DFT results

In2BiSb in I-42d; r²SCAN (remark: only rough, in a semimetal); principal plasma energy ratio ħω_p,mid/ħω_p,max: 0.97
SmPdSn in No. 62; r²SCAN; principal plasma energy ratio ħω_p,mid/ħω_p,max: 0.81; solar absorptance of a flat surface: 51 %; daylight transmittance at a film thickness of 10 nm: 37 %; plasmonic FOM (−Re ε/Im ε) at 633 nm: 0.00; spectral reflectance at 633 nm: 45 %; reflectance contrast between polarisations at 633 nm: 18 points
Ba4Ta25O40 in No. 10; r²SCAN; principal plasma energy ratio ħω_p,mid/ħω_p,max: 0.75; solar absorptance of a flat surface: 69 %; daylight transmittance at a film thickness of 10 nm: 44 %; plasmonic FOM (−Re ε/Im ε) at 633 nm: 0.00; spectral reflectance at 633 nm: 32 %; reflectance contrast between polarisations at 633 nm: 19 points
La2MgNS2 in No. 164; r2SCAN+rVV10; principal plasma energy ratio ħω_p,mid/ħω_p,max: 1; solar absorptance of a flat surface: 70 %; daylight transmittance at a film thickness of 200 nm: 12 %; plasmonic FOM (−Re ε/Im ε) at 555 nm: 0.00; spectral reflectance at 555 nm: 12 %; reflectance contrast between polarisations at 555 nm: 11 points
Ta6Nb5Rh in No. 71; r²SCAN; principal plasma energy ratio ħω_p,mid/ħω_p,max: 0.81; solar absorptance of a flat surface: 33 %; daylight transmittance at a film thickness of 10 nm: 22 %; plasmonic FOM (−Re ε/Im ε) at 633 nm: 0.34; spectral reflectance at 633 nm: 62 %; reflectance contrast between polarisations at 633 nm: 1 points
Ba2ZnIn3 in Cm; r2SCAN+rVV10; principal plasma energy ratio ħω_p,mid/ħω_p,max: 0.86; solar absorptance of a flat surface: 46 %; daylight transmittance at a film thickness of 200 nm: 0.00 %; plasmonic FOM (−Re ε/Im ε) at 555 nm: 0.00; spectral reflectance at 555 nm: 54 %; reflectance contrast between polarisations at 555 nm: 3 points
zinc-blende HgSe in F-43m, wavelength: 633, thickness: 10; GGA-PBEsol (remark: only rough, in a semimetal); principal plasma energy ratio ħω_p,mid/ħω_p,max: 1
Y4BiPdTe3 in No. 160; r2SCAN+rVV10; principal plasma energy ratio ħω_p,mid/ħω_p,max: 1; solar absorptance of a flat surface: 56 %; daylight transmittance at a film thickness of 10 nm: 56 %; plasmonic FOM (−Re ε/Im ε) at 633 nm: 0.00; spectral reflectance at 633 nm: 22 %; reflectance contrast between polarisations at 633 nm: 2 points